Simulation summary

K4CdNp3O12 [Im-3m]
functional: r²SCAN+U
first-neighbor distance r(Np–O): 1.94 angstrom
first-neighbor distance r(Cd–O): 2.32 angstrom
first-neighbor distance r(K–O): 3.01 angstrom